DFT results

We ran PBEsol on Ag2In2SnSb (R3m) and found that its cell volume (hexagonal axes) is 439.2 Å³, its number of atoms in the cell is 18 and its volume per atom is 24.40 Å³.

When CuAuSn8 (C222, No. 21) is calculated with MACE-MPA-0 (machine-learned potential), the conventional cell volume is 508.5 Å³ and the number of atoms in the cell is 20.

We ran PBE on Eu2Mg (I4/mcm, No. 140) and found that its unit cell volume is 446.2 Å³ and its number of formula units Z is 4.

We ran MACE-MPA-0 (machine-learned potential) on alpha-Ti2O3 and found that its unit cell volume (hexagonal axes, Z = 6) is 316.8 Å³.

We ran HSE06+D3 on EuCdGeS4 (Ama2, No. 40) and found that its cell volume (28 atoms) is 646.5 Å³ and its volume per atom is 23.09 Å³.

When CsRb2Cr3Se6 (Cm, No. 8) is calculated with r2SCANh, the volume of the conventional unit cell (24 atoms) is 608.8 Å³.

We ran GFN1-xTB (tight binding) on ordered MoS0.25Se1.5Te0.25 (Cm, No. 8) (remark: doubtful: it relaxed to a cell whose proportions differ from the given one's by over 8%) and found that its unit-cell volume is 475.9 Å³ and its number of atoms in the cell is 24.

We ran PET-MAD-S 1.6 (machine-learned potential) on LaAlS3 (R-3c, No. 167) and found that its cell volume V (hexagonal axes) is 615.6 Å³ and its number of atoms in the cell is 30.